| formula | symmetry | functional | remark | result |
|---|---|---|---|---|
| Ag₂CuAsO₄ | P1, triclinic | HSE06 with spin–orbit coupling | - | undoped Seebeck coefficient (best conducting, 600 K) -740 μV/K; undoped Seebeck coefficient (best conducting, 900 K) -528 μV/K; undoped Seebeck coefficient (second, 600 K) -539 μV/K; undoped Seebeck coefficient (second, 900 K) -404 μV/K; undoped Seebeck coefficient (third, 600 K) -764 μV/K; undoped Seebeck coefficient (third, 900 K) -546 μV/K |
| CuAu-ordered GaAlAs₂ | P4̄m2, tetragonal | r²SCAN with spin–orbit coupling | - | undoped Seebeck coefficient (a, 900 K) -407 μV/K; undoped Seebeck coefficient (c, 900 K) -344 μV/K |
| SrAl₂Si₂ | P3̄m1, trigonal | r²SCAN with spin–orbit coupling | The undoped crystal's own electrons and holes change the coefficient by 10 μV/K or more up to 10²⁰ per cm³ at 300 K, up to 10²⁰ at 600 K and up to 10²¹ at 900 K, and the second set's often at heavier doping and lower temperature too. Those values, of which some even have their sign reversed, hang on the overlap, and on giving electrons and holes the same relaxation time. r2SCAN can close a real gap. HSE06 gives these bands no gap | undoped Seebeck coefficient (300 K) -34 μV/K; undoped Seebeck coefficient (600 K) -51 μV/K; undoped Seebeck coefficient (900 K) -58 μV/K |
| silver sulfide | P2₁2₁2₁, orthorhombic | r²SCAN with spin–orbit coupling | The undoped crystal's own electrons and holes change the coefficient by 10 μV/K or more up to 10²⁰ per cm³ at 300 K, up to 10²⁰ at 600 K and up to 10²⁰ at 900 K, and the second set's often at heavier doping and lower temperature too. Those values, of which some even have their sign reversed, hang on the overlap, and on giving electrons and holes the same relaxation time. r2SCAN can close a real gap. HSE06 gives these bands a gap of 0.11 eV | undoped Seebeck coefficient (c, 300 K) -61 μV/K; undoped Seebeck coefficient (c, 600 K) -51 μV/K; undoped Seebeck coefficient (c, 900 K) -45 μV/K |
| Ag₃O | P3̄1m, trigonal | HSE06 with spin–orbit coupling | - | undoped Seebeck coefficient (a, 300 K) -88 μV/K; undoped Seebeck coefficient (a, 600 K) -69 μV/K; undoped Seebeck coefficient (a, 900 K) -56 μV/K; undoped Seebeck coefficient (c, 300 K) -151 μV/K; undoped Seebeck coefficient (c, 600 K) -136 μV/K; undoped Seebeck coefficient (c, 900 K) -128 μV/K |
| InSbSe2 | R-3m | HSE06 with spin–orbit coupling | - | undoped Seebeck coefficient (a, 300 K) -21 μV/K; undoped Seebeck coefficient (a, 600 K) 3 μV/K; undoped Seebeck coefficient (a, 900 K) 14 μV/K; undoped Seebeck coefficient (c, 300 K) 46 μV/K; undoped Seebeck coefficient (c, 600 K) 65 μV/K; undoped Seebeck coefficient (c, 900 K) 61 μV/K |
| CaZnPb | P6₃mc, hexagonal | r²SCAN with spin–orbit coupling | The undoped crystal's own electrons and holes change the coefficient by 10 μV/K or more up to 10²⁰ per cm³ at 300 K, up to 10²⁰ at 600 K and up to 10²¹ at 900 K, and the second set's often at heavier doping and lower temperature too. Those values, of which some even have their sign reversed, hang on the overlap, and on giving electrons and holes the same relaxation time. r2SCAN can close a real gap. HSE06 gives these bands no gap | undoped Seebeck coefficient (300 K) -30 μV/K; undoped Seebeck coefficient (600 K) -54 μV/K; undoped Seebeck coefficient (900 K) -66 μV/K |
| wurtzite boron phosphide | - | r²SCAN with spin–orbit coupling | - | undoped Seebeck coefficient (600 K) -157 μV/K; undoped Seebeck coefficient (900 K) -152 μV/K |
| BaSrMgAs₂ | Cmc2₁, orthorhombic | HSE06 with spin–orbit coupling | - | undoped Seebeck coefficient (a, 900 K) -549 μV/K; undoped Seebeck coefficient (b, 900 K) -194 μV/K; undoped Seebeck coefficient (c, 900 K) 106 μV/K |
| LiYSe₂ | R3̄m, rhombohedral | r²SCAN with spin–orbit coupling | - | undoped Seebeck coefficient (900 K) -377 μV/K |
| MgRuSn₄ | I4/mcm, tetragonal | HSE06 with spin–orbit coupling | - | undoped Seebeck coefficient (300 K) 6 μV/K; undoped Seebeck coefficient (600 K) 3 μV/K; undoped Seebeck coefficient (900 K) 1 μV/K |
| Sn₄GeTe₅ | I4, tetragonal | r²SCAN with spin–orbit coupling | The undoped crystal's own electrons and holes change the coefficient by 10 μV/K or more up to 10¹⁹ per cm³ at 600 K and up to 10²⁰ at 900 K, and the second set's often at heavier doping and lower temperature too. Those values hang on the gap, and on giving electrons and holes the same relaxation time. r2SCAN usually makes a gap too narrow. HSE06 gives these bands a gap of 0.35 eV | undoped Seebeck coefficient (a, 300 K) 81 μV/K; undoped Seebeck coefficient (a, 600 K) 83 μV/K; undoped Seebeck coefficient (a, 900 K) 61 μV/K; undoped Seebeck coefficient (c, 300 K) 25 μV/K; undoped Seebeck coefficient (c, 600 K) 45 μV/K; undoped Seebeck coefficient (c, 900 K) 50 μV/K |
| SrCu₂SiSe₄ | I222, orthorhombic | HSE06 with spin–orbit coupling | - | undoped Seebeck coefficient (a, 600 K) -279 μV/K; undoped Seebeck coefficient (a, 900 K) -192 μV/K; undoped Seebeck coefficient (b, 600 K) 346 μV/K; undoped Seebeck coefficient (b, 900 K) 245 μV/K; undoped Seebeck coefficient (c, 600 K) -267 μV/K; undoped Seebeck coefficient (c, 900 K) -196 μV/K |
| Ag₂MgGeTe₄ | I4̄2m, tetragonal | HSE06 with spin–orbit coupling | - | undoped Seebeck coefficient (300 K) -572 μV/K; undoped Seebeck coefficient (600 K) -238 μV/K; undoped Seebeck coefficient (900 K) -100 μV/K |
| La₂SnS₅ | Pbam, orthorhombic | r²SCAN with spin–orbit coupling | The undoped crystal's own electrons and holes change the coefficient by 10 μV/K or more up to 10¹⁸ per cm³ at 300 K, up to 10¹⁹ at 600 K and up to 10²⁰ at 900 K, and the second set's often at heavier doping and lower temperature too. Those values, of which some even have their sign reversed, hang on the gap, and on giving electrons and holes the same relaxation time. r2SCAN usually makes a gap too narrow. HSE06 gives these bands a gap of 0.60 eV | undoped Seebeck coefficient (300 K) -178 μV/K; undoped Seebeck coefficient (600 K) -92 μV/K; undoped Seebeck coefficient (900 K) -75 μV/K |
| Lu₂CCl₂ | R3̄m, rhombohedral | r²SCAN with spin–orbit coupling | The undoped crystal's own electrons and holes change the coefficient by 10 μV/K or more up to 10¹⁹ per cm³ at 900 K, and the second set's often at heavier doping and lower temperature too. Those values hang on the gap, and on giving electrons and holes the same relaxation time. r2SCAN usually makes a gap too narrow. HSE06 gives these bands a gap of 1.68 eV | undoped Seebeck coefficient (600 K) -683 μV/K; undoped Seebeck coefficient (900 K) -447 μV/K |
| La₂Zn₆Ge₃ | P6̄2m, hexagonal | r²SCAN with spin–orbit coupling | The undoped crystal's own electrons and holes change the coefficient by 10 μV/K or more up to 10²⁰ per cm³ at 300 K, up to 10²⁰ at 600 K and up to 10²¹ at 900 K, and the second set's often at heavier doping and lower temperature too. Those values, of which some even have their sign reversed, hang on the overlap, and on giving electrons and holes the same relaxation time. r2SCAN can close a real gap. HSE06 gives these bands no gap | undoped Seebeck coefficient (a, 300 K) -44 μV/K; undoped Seebeck coefficient (a, 600 K) -47 μV/K; undoped Seebeck coefficient (a, 900 K) -28 μV/K; undoped Seebeck coefficient (c, 300 K) -29 μV/K; undoped Seebeck coefficient (c, 600 K) -29 μV/K; undoped Seebeck coefficient (c, 900 K) -22 μV/K |
| Ba₂InSbS₅ | Cmc2₁, orthorhombic | HSE06 with spin–orbit coupling | - | undoped Seebeck coefficient (a, 900 K) -475 μV/K; undoped Seebeck coefficient (c, 900 K) 934 μV/K |
| KHgSb | P6₃/mmc, hexagonal | r²SCAN with spin–orbit coupling | The undoped crystal's own electrons and holes change the coefficient by 10 μV/K or more up to 10¹⁸ per cm³ at 300 K, up to 10²⁰ at 600 K and up to 10²⁰ at 900 K, and the second set's often at heavier doping and lower temperature too. Those values, of which some even have their sign reversed, hang on the gap, and on giving electrons and holes the same relaxation time. r2SCAN usually makes a gap too narrow. HSE06 gives these bands a gap of 0.29 eV | undoped Seebeck coefficient (a, 300 K) -164 μV/K; undoped Seebeck coefficient (a, 600 K) -118 μV/K; undoped Seebeck coefficient (a, 900 K) -104 μV/K; undoped Seebeck coefficient (c, 300 K) 13 μV/K |
| hafnium diphosphide | Pnma, orthorhombic | HSE06 with spin–orbit coupling | - | undoped Seebeck coefficient (c, 300 K) -4 μV/K; undoped Seebeck coefficient (c, 600 K) -3 μV/K; undoped Seebeck coefficient (c, 900 K) -1 μV/K |
| Bi₂TeSe₂ | R3m, rhombohedral | HSE06 with spin–orbit coupling | - | undoped Seebeck coefficient (300 K) -35 μV/K |
| germanium telluride | Pnma, orthorhombic | r²SCAN with spin–orbit coupling | The undoped crystal's own electrons and holes change the coefficient by 10 μV/K or more up to 10¹⁹ per cm³ at 600 K and up to 10²⁰ at 900 K, and the second set's often at heavier doping and lower temperature too. Those values, of which some even have their sign reversed, hang on the gap, and on giving electrons and holes the same relaxation time. r2SCAN usually makes a gap too narrow. HSE06 gives these bands a gap of 0.48 eV | undoped Seebeck coefficient (300 K) -67 μV/K; undoped Seebeck coefficient (600 K) -51 μV/K; undoped Seebeck coefficient (900 K) -54 μV/K |
| CaPdF₄ | I4/mcm, tetragonal | r²SCAN with spin–orbit coupling | The undoped crystal's own electrons and holes change the coefficient by 10 μV/K or more up to 10¹⁹ per cm³ at 900 K, and the second set's often at heavier doping and lower temperature too. Those values, of which some even have their sign reversed, hang on the gap, and on giving electrons and holes the same relaxation time. r2SCAN usually makes a gap too narrow. HSE06 gives these bands a gap of 3.42 eV; The holes are so heavy that they may hop rather than move in bands, which the calculation assumes | undoped Seebeck coefficient (900 K) -792 μV/K |
| SrAg2F8 | I422 | r²SCAN with spin–orbit coupling | - | undoped Seebeck coefficient (a, 900 K) 812 μV/K; undoped Seebeck coefficient (c, 900 K) -804 μV/K |
| KYTe2 | R-3m | r²SCAN with spin–orbit coupling | - | undoped Seebeck coefficient (900 K) -48 μV/K |
| Ca₃Cu₂Zn₂P₄ | P3̄m1, trigonal | HSE06 with spin–orbit coupling | - | undoped Seebeck coefficient (a, 600 K) 333 μV/K; undoped Seebeck coefficient (a, 900 K) 218 μV/K; undoped Seebeck coefficient (c, 600 K) -600 μV/K; undoped Seebeck coefficient (c, 900 K) -496 μV/K |
| Ga₂Se₅ | I4/m, tetragonal | r²SCAN with spin–orbit coupling | - | undoped Seebeck coefficient (900 K) -320 μV/K |
| copper zinc silicon selenide | I4̄2m, tetragonal | r²SCAN with spin–orbit coupling | The undoped crystal's own electrons and holes change the coefficient by 10 μV/K or more up to 10¹⁸ per cm³ at 900 K, and the second set's often at heavier doping and lower temperature too. Those values hang on the gap, and on giving electrons and holes the same relaxation time. r2SCAN usually makes a gap too narrow. HSE06 gives these bands a gap of 1.50 eV | undoped Seebeck coefficient (600 K) -448 μV/K; undoped Seebeck coefficient (900 K) -302 μV/K |
| K2PdAs2 | Cmcm | HSE06 with spin–orbit coupling | - | undoped Seebeck coefficient (a, 900 K) -666 μV/K; undoped Seebeck coefficient (b, 900 K) 135 μV/K; undoped Seebeck coefficient (c, 900 K) 824 μV/K |
| KSe3 | C2 | r²SCAN with spin–orbit coupling | The undoped crystal's own electrons and holes change the coefficient by 10 μV/K or more up to 10¹⁸ per cm³ at 600 K and up to 10¹⁹ at 900 K, and the second set's often at heavier doping and lower temperature too. Those values, of which some even have their sign reversed, hang on the gap, and on giving electrons and holes the same relaxation time. r2SCAN usually makes a gap too narrow. HSE06 gives these bands a gap of 1.12 eV | undoped Seebeck coefficient (third, 300 K) 284 μV/K; undoped Seebeck coefficient (third, 600 K) 228 μV/K; undoped Seebeck coefficient (third, 900 K) 14 μV/K |
| palladium selenite | C2/m, monoclinic | r²SCAN with spin–orbit coupling | The undoped crystal's own electrons and holes change the coefficient by 10 μV/K or more up to 10¹⁸ per cm³ at 600 K and up to 10¹⁹ at 900 K, and the second set's often at heavier doping and lower temperature too. Those values, of which some even have their sign reversed, hang on the gap, and on giving electrons and holes the same relaxation time. r2SCAN usually makes a gap too narrow. HSE06 gives these bands a gap of 2.18 eV | undoped Seebeck coefficient (best conducting, 600 K) 74 μV/K; undoped Seebeck coefficient (best conducting, 900 K) 67 μV/K; undoped Seebeck coefficient (second, 600 K) -492 μV/K; undoped Seebeck coefficient (second, 900 K) -368 μV/K; undoped Seebeck coefficient (third, 600 K) -472 μV/K; undoped Seebeck coefficient (third, 900 K) -362 μV/K |
| anti-CdI2-type tantalum hemicarbide | - | r²SCAN with spin–orbit coupling | The undoped crystal's own electrons and holes change the coefficient by 10 μV/K or more up to 10²¹ per cm³ at 300 K, up to 10²¹ at 600 K and up to 10²¹ at 900 K, and the second set's often at heavier doping and lower temperature too. Those values, of which some even have their sign reversed, hang on the overlap, and on giving electrons and holes the same relaxation time. r2SCAN can close a real gap. HSE06 gives these bands no gap | undoped Seebeck coefficient (a, 300 K) -27 μV/K; undoped Seebeck coefficient (a, 600 K) -51 μV/K; undoped Seebeck coefficient (a, 900 K) -67 μV/K; undoped Seebeck coefficient (c, 300 K) -26 μV/K; undoped Seebeck coefficient (c, 600 K) -50 μV/K; undoped Seebeck coefficient (c, 900 K) -67 μV/K |